DFT results

Within DFT-r2SCAN, BaMg2S3 [Immm] (at 300 K) is found to have a median free path (heat carriers) of 7.6 nm, a median speed (heat carriers) of 2.7 km/s and a median lifetime (heat carriers) of 3.8 ps.